crystal; space group; functional; result
MgPt₄PdSb; P4/mmm; MS-B86bl; cell volume V (7 atoms) 116.8 Å³
Ni₆SnTe₂; I4mm; DFT-PBEsol; "cell volume V (18 atoms) 266.0 Å³; volume per atom 14.78 Å³"
LiCoInF₆; P4₂nm; r²SCAN+U; cell volume V (Z = 2) 215.6 Å³
Ta₂Nb₂C₃As₂; R3̄m; DFT (r2SCAN); "cell volume V (hexagonal axes) 368.3 Å³; number of formula units Z 3"
hcp Ru; P63/mmc; OFR2; "cell volume V 26.78 Å³; number of atoms in the cell 2; volume per atom 13.39 Å³"
RuPt; R3̄m; DFT (LDA); "cell volume V (hexagonal axes) 83.56 Å³; number of formula units Z 3"
TiSb; Fm-3m; DFT-PBEsol; cell volume V (8 atoms) 168.7 Å³
Cu₃Pt; Fm3̄m; SevenNet-l3i5 (machine-learned potential); "cell volume V 203.8 Å³; number of atoms in the cell 16"